{"formula": "Si2N2O(100) with an Al(111) overlayer", "xc": "r²SCAN+rVV10 with HSE06 band edges", "remark": "this method failed a lab check: a barrier's change between two metals on one substrate", "Schottky barrier height for electrons [eV]": 3.39, "Schottky barrier height for holes [eV]": 3.26}